Within r²SCAN, Ni2 Pt1 (space group Pm, no. 6) is found to have a DOS(E$_{F}$) of 1.11 per eV per atom. Within r²SCAN, Ag2 Cd1 O4 Si1 (space group I$\bar{4}$, no. 82) is found to have a Pugh's ratio B/G of 5.89, a longitudinal sound velocity of 4.37 km/s, a shear sound velocity of 1.62 km/s, a v$_{m}$ of 1.84 km/s, a θ$_{Debye}$ of 232 K and a theoretical minimum κ$_{L}$ of 0.76 W m-1 K-1.